DFT results

compound & space group & case & method & remark & result \\
\hline
NF₃·HF & Cm & spin-restricted & r2SCAN+rVV10 & - & volume 12.2 Å³ per atom \\
CsSbBr6 & R-3 & - & GGA-PBEsol & - & lowest optical phonon at the zone centre (negative if imaginary) 28.84 cm⁻¹ \\
CdSiN₂ & I-42d & under 10 GPa pressure & r²SCAN & - & static dielectric constant 10.2 \\
Ti4CrC2N3 & I4mm & - & HSEsol & not the ground state & density of states within about 0.2 eV of the Fermi level 0.245 states/eV per atom; spin polarisation near the Fermi level 11.48 %; largest spin moment on one atom 2.352 μB \\
LaPdAuSi2 & I-4m2 & - & r²SCAN & - & interband ε2 (0.5 eV) 16; interband ε2 (0.75 eV) 24; interband ε2 (1 eV) 24; interband ε2 (1.25 eV) 17; interband ε2 (1.5 eV) 14; interband ε2 (2 eV) 14 \\
Rb2KAsO4 & I-42m & - & r²SCAN & - & quadrupole coupling size (K) 7.11 MHz; highest NQR line (K) 3.55 MHz; field gradient Vzz (As) -0.21 ×10²¹ V/m²; field gradient's asymmetry (As) 0.00; quadrupole coupling size (As) 1.58 MHz; highest NQR line (As) 0.792 MHz \\
LiTl₃Ga₂I₆ & C2/m & - & r2SCAN+rVV10 & - & energy above hull 80 meV/atom; cohesive energy 2.61 eV/atom; density 5.75 g/cm³; formation energy with spin-orbit coupling -0.611 eV/atom \\
Ti3PtN & R-3c & (10-14) surface & r²SCAN & - & surface energy 2.33 J/m² \\